Calculated properties

| crystal | functional | remark | result |
|---|---|---|---|
| Si0.40625Ge0.59375/Si on Si0.75Ge0.25(001) | HSE06+SOC | - | conduction band offset of Si with respect to Si₀.₄₀₆₂₅Ge₀.₅₉₃₇₅ -0.367 eV; valence band offset of Si₀.₄₀₆₂₅Ge₀.₅₉₃₇₅ with respect to Si 0.495 eV; calculated band gap of Si₀.₄₀₆₂₅Ge₀.₅₉₃₇₅ 0.834 eV; calculated band gap of Si 0.961 eV |
| YScₓLu₁₋ₓO₃ (x = 0.25)/CaSnₓTi₁₋ₓO₃ (x = 0.75) interface, coherently strained to (001)-oriented NdScO₃ | a dielectric-dependent hybrid+SOC | this method failed a lab check: barrier for electrons | conduction band offset of CaSn₀.₇₅Ti₀.₂₅O₃ with respect to YSc₀.₂₅Lu₀.₇₅O₃ -2.176 eV |
| Si₁₋ₓSnₓ (x = 0.03125)/Si₁₋ₓGeₓ (x = 0.1875) interface, coherently strained to (001)-oriented Si₀.₄₃₇₅Ge₀.₅₆₂₅ | HSE06+SOC | - | conduction band offset of Si₀.₈₁₂₅Ge₀.₁₈₇₅ with respect to Si₀.₉₆₈₇₅Sn₀.₀₃₁₂₅ 0.0725 eV; valence band offset of Si₀.₉₆₈₇₅Sn₀.₀₃₁₂₅ with respect to Si₀.₈₁₂₅Ge₀.₁₈₇₅ -0.0482 eV; calculated band gap of Si₀.₉₆₈₇₅Sn₀.₀₃₁₂₅ 0.782 eV; calculated band gap of Si₀.₈₁₂₅Ge₀.₁₈₇₅ 0.806 eV |
| LaₓY₁₋ₓScO₃ (x = 0.5)/La₀.₅Y₀.₅Al₀.₇₅Lu₀.₂₅O₃ interface, coherently strained to (001)-oriented SrTiO₃ | a dielectric-dependent hybrid+SOC | this method failed a lab check: barrier for electrons | conduction band offset of La₀.₅Y₀.₅Al₀.₇₅Lu₀.₂₅O₃ with respect to La₀.₅Y₀.₅ScO₃ 0.569 eV |
| HgₓCd₁₋ₓSe (x = 0.1875)/InAs₁₋ₓSbₓ (x = 0.25) interface, coherently strained to (110)-oriented GaSb | HSE06+SOC | this method failed a lab check: barrier for electrons | conduction band offset of InAs₀.₇₅Sb₀.₂₅ with respect to Hg₀.₁₈₇₅Cd₀.₈₁₂₅Se -0.044 eV |
| LaGaO₃/KTaₓNb₁₋ₓO₃ (x = 0.5) interface, coherently strained to (001)-oriented K₀.₅Ag₀.₅NbO₃ | a dielectric-dependent hybrid+SOC | this method failed a lab check: barrier for electrons | conduction band offset of KTa₀.₅Nb₀.₅O₃ with respect to LaGaO₃ -2.219 eV |
| In0.375Al0.625As0.625P0.375/Al0.5625Ga0.4375As on GaAs(001) | HSE06+SOC | - | conduction band offset of Al₀.₅₆₂₅Ga₀.₄₃₇₅As with respect to In₀.₃₇₅Al₀.₆₂₅As₀.₆₂₅P₀.₃₇₅ 0.166 eV; valence band offset of In₀.₃₇₅Al₀.₆₂₅As₀.₆₂₅P₀.₃₇₅ with respect to Al₀.₅₆₂₅Ga₀.₄₃₇₅As -0.093 eV; calculated band gap of In₀.₃₇₅Al₀.₆₂₅As₀.₆₂₅P₀.₃₇₅ 1.883 eV; calculated band gap of Al₀.₅₆₂₅Ga₀.₄₃₇₅As 1.956 eV |
| Cd₀.₉₃₇₅Mg₀.₀₆₂₅S₀.₉₃₇₅Te₀.₀₆₂₅/Hg₀.₅₆₂₅Mg₀.₄₃₇₅S₀.₇₅Se₀.₂₅ interface, coherently strained to (110)-oriented InP | HSE06+SOC | - | conduction band offset of Hg₀.₅₆₂₅Mg₀.₄₃₇₅S₀.₇₅Se₀.₂₅ with respect to Cd₀.₉₃₇₅Mg₀.₀₆₂₅S₀.₉₃₇₅Te₀.₀₆₂₅ -0.347 eV; valence band offset of Cd₀.₉₃₇₅Mg₀.₀₆₂₅S₀.₉₃₇₅Te₀.₀₆₂₅ with respect to Hg₀.₅₆₂₅Mg₀.₄₃₇₅S₀.₇₅Se₀.₂₅ 0.076 eV; calculated band gap of Cd₀.₉₃₇₅Mg₀.₀₆₂₅S₀.₉₃₇₅Te₀.₀₆₂₅ 1.884 eV; calculated band gap of Hg₀.₅₆₂₅Mg₀.₄₃₇₅S₀.₇₅Se₀.₂₅ 1.612 eV |
| InₓGa₁₋ₓP (x = 0.25)/ZnₓMg₁₋ₓSe (x = 0.8125) interface, coherently strained to (110)-oriented Ge | HSE06+SOC | this method failed a lab check: barrier for electrons | conduction band offset of Zn₀.₈₁₂₅Mg₀.₁₈₇₅Se with respect to In₀.₂₅Ga₀.₇₅P -0.058 eV |
| CdS/Cd0.25Mg0.75S0.75Te0.25 on InP(001) | HSE06+SOC | - | conduction band offset of Cd₀.₂₅Mg₀.₇₅S₀.₇₅Te₀.₂₅ with respect to CdS 0.872 eV; valence band offset of CdS with respect to Cd₀.₂₅Mg₀.₇₅S₀.₇₅Te₀.₂₅ -0.402 eV; calculated band gap of CdS 2.092 eV; calculated band gap of Cd₀.₂₅Mg₀.₇₅S₀.₇₅Te₀.₂₅ 2.561 eV |
| Hg0.0625Mg0.9375S0.125Te0.875/Hg0.4375Cd0.5625Te on Hg0.3125Mg0.6875Te(001) | HSE06+SOC | - | conduction band offset of Hg₀.₄₃₇₅Cd₀.₅₆₂₅Te with respect to Hg₀.₀₆₂₅Mg₀.₉₃₇₅S₀.₁₂₅Te₀.₈₇₅ -1.14 eV; valence band offset of Hg₀.₀₆₂₅Mg₀.₉₃₇₅S₀.₁₂₅Te₀.₈₇₅ with respect to Hg₀.₄₃₇₅Cd₀.₅₆₂₅Te -0.752 eV; calculated band gap of Hg₀.₀₆₂₅Mg₀.₉₃₇₅S₀.₁₂₅Te₀.₈₇₅ 2.40 eV; calculated band gap of Hg₀.₄₃₇₅Cd₀.₅₆₂₅Te 0.507 eV |
| In₀.₁₈₇₅Al₀.₁₈₇₅Ga₀.₆₂₅As/AlAs₁₋ₓPₓ (x = 0.1875) interface, coherently strained to (001)-oriented GaAs | HSE06+SOC | - | conduction band offset of AlAs₀.₈₁₂₅P₀.₁₈₇₅ with respect to In₀.₁₈₇₅Al₀.₁₈₇₅Ga₀.₆₂₅As 0.00562 eV; valence band offset of In₀.₁₈₇₅Al₀.₁₈₇₅Ga₀.₆₂₅As with respect to AlAs₀.₈₁₂₅P₀.₁₈₇₅ 0.618 eV; calculated band gap of In₀.₁₈₇₅Al₀.₁₈₇₅Ga₀.₆₂₅As 1.34 eV; calculated band gap of AlAs₀.₈₁₂₅P₀.₁₈₇₅ 1.96 eV |
| BaTiO₃/K₀.₅Ag₀.₅Nb₀.₂₅Sb₀.₇₅O₃ interface, coherently strained to (001)-oriented BaTiO₃ | a dielectric-dependent hybrid+SOC | this method failed a lab check: barrier for electrons | conduction band offset of K₀.₅Ag₀.₅Nb₀.₂₅Sb₀.₇₅O₃ with respect to BaTiO₃ -0.653 eV |
| InₓGa₁₋ₓN (x = 0.1875)/In₀.₁₂₅Al₀.₂₅Ga₀.₆₂₅N interface, coherently strained to (0001)-oriented GaN | HSE06+SOC | - | conduction band offset of In₀.₁₂₅Al₀.₂₅Ga₀.₆₂₅N with respect to In₀.₁₈₇₅Ga₀.₈₁₂₅N 0.453 eV; calculated band gap of In₀.₁₈₇₅Ga₀.₈₁₂₅N 2.385 eV; calculated band gap of In₀.₁₂₅Al₀.₂₅Ga₀.₆₂₅N 3.202 eV |
| Si₁₋ₓGeₓ (x = 0.6875)/Si₁₋ₓGeₓ (x = 0.875) interface, coherently strained to (001)-oriented Si₀.₁₅₆₂₅Ge₀.₈₄₃₇₅ | HSE06+SOC | - | conduction band offset of Si₀.₁₂₅Ge₀.₈₇₅ with respect to Si₀.₃₁₂₅Ge₀.₆₈₇₅ 0.148 eV; valence band offset of Si₀.₃₁₂₅Ge₀.₆₈₇₅ with respect to Si₀.₁₂₅Ge₀.₈₇₅ -0.134 eV; calculated band gap of Si₀.₃₁₂₅Ge₀.₆₈₇₅ 0.844 eV; calculated band gap of Si₀.₁₂₅Ge₀.₈₇₅ 0.858 eV |
| GaAs₁₋ₓSbₓ (x = 0.9375)/InₓGa₁₋ₓAs (x = 0.5) interface, coherently strained to (110)-oriented InP | HSE06+SOC | - | conduction band offset of In₀.₅Ga₀.₅As with respect to GaAs₀.₀₆₂₅Sb₀.₉₃₇₅ -0.629 eV; valence band offset of GaAs₀.₀₆₂₅Sb₀.₉₃₇₅ with respect to In₀.₅Ga₀.₅As 0.845 eV; calculated band gap of GaAs₀.₀₆₂₅Sb₀.₉₃₇₅ 0.428 eV; calculated band gap of In₀.₅Ga₀.₅As 0.644 eV |